DFT results

Task: estimate the r2SCAN's bands fitted to HSE06's (with spin-orbit coupling) result for PbSn$_{2}$GeTe$_{4}$ [Cm, #8].
Answer: band gap of the bands used, in HSE06 with spin-orbit coupling 0.27 eV

Task: estimate the r2SCAN's bands fitted to HSE06's (with spin-orbit coupling) result for AgAuInGaTe$_{3}$Se [P1, #1] (temperature: 900, bands: hse06, carriers: holes, doping: 19).
Answer: band gap of the bands used, in HSE06 with spin-orbit coupling 0.81 eV